Y₃P₂Se in #71 / r2SCAN meta-GGA / average Bader volume per Y atom: 15.3 Å^3 / average Bader volume per P atom: 31.1 Å^3 / average Bader volume per Se atom: 31.1 Å^3
Sr₅PtAu in #11 / r2SCAN meta-GGA / DOS at the Fermi level: 0.72 per eV per atom
V₆MnGa in #200 / r2SCAN meta-GGA / fractional change in magnetic moment per fractional change in volume: 3.13 / bulk modulus: 165 GPa
Sb4Te3 in R-3m, -1.5% uniaxial strain along [11-20] / N12 / V/N: 31.7 Å³ per atom
MgSn3PbSe5 in Cm, +0.5% uniaxial strain along [001] / PET-MAD-S 1.6 (machine-learned potential) / V/N: 26.8 Å³ per atom
CsLiCdO₂ in #12 / r2SCAN meta-GGA / c-axis hole mass mh,c: 1.9 m₀ / m*h,b: 2.3 m₀ / mh* normal to the bc plane: 9.0 m₀
MgCu₃ in #139 / DFT-LDA / V/N: 12.3 Å³ per atom
LaCoIrGe₂ in #119 / r2SCAN meta-GGA / DOS near EF (about ±0.2 eV): 0.428 states/eV per atom